Computed values

Within r²SCAN, PrNi (Cmcm) is found to have a degree of cancellation of the positive thermal expansivity contribution by negative-γ phonon modes at T = 300 K (r2SCAN meta-GGA) of 1 % and a mean linear thermal expansion coefficient at 300 K within the full quasi-harmonic approximation (r2SCAN) of 15.8 ppm/K.

LiEuSn (P-6m2, no. 187) was studied in r²SCAN, where its degree of cancellation of the positive thermal expansivity contribution by negative-γ phonon modes at T = 300 K (r2SCAN meta-GGA) equals 1 %, its mean linear thermal expansion coefficient at 300 K within the full quasi-harmonic approximation (r2SCAN) equals 18.8 ppm/K and its product of the modulus of elasticity E and the squared mean coefficient of linear thermal expansion at 300 K from r²SCAN equals 20.3 J/(m³ K²).